DFT results

* CuRuI6 (space group C2/m): r2SCAN+U+rVV10 magnitude of the Ru quadrupole coupling constant 50.2 MHz, highest ν_NQR(Ru) 15.0 MHz
* NaFe2(HPO4)(PO4) (space group P-1): r2SCAN+U magnitude of the H quadrupole coupling constant 0.176 MHz, highest ν_NQR(H) 0.138 MHz
* La2Cu2Zn15 (space group R-3m): DFT-r2SCAN magnitude of the Cu quadrupole coupling constant 7.18 MHz, highest ν_NQR(Cu) 3.59 MHz
* C12H6N4O2S2 (space group P2_1/c): r2SCAN+rVV10 magnitude of the S quadrupole coupling constant 28.1 MHz, highest ν_NQR(S) 14.6 MHz
* Na4AlCr3O8 (space group R-3m): r2SCAN+U magnitude of the Cr quadrupole coupling constant 4.19 MHz, highest ν_NQR(Cr) 2.12 MHz
* Ba3MgIn2 (space group P4/mmm): DFT-r2SCAN magnitude of the In quadrupole coupling constant 38.3 MHz, highest ν_NQR(In) 6.39 MHz
* Hf3Zr (space group P6_3/mmc): DFT-r2SCAN magnitude of the Zr quadrupole coupling constant 19.6 MHz, highest ν_NQR(Zr) 5.89 MHz
* CaLa4Te5 (space group I4/m): r2SCAN+rVV10 magnitude of the La quadrupole coupling constant 2.69 MHz, highest ν_NQR(La) 0.530 MHz